Calculated properties

Compound & Symmetry & Theory & Remark & Magnetic moment [μB per formula unit] \\
\hline
V2Ni12Si7 & P-3 & HSE & another spin order may be lower & 6.00 \\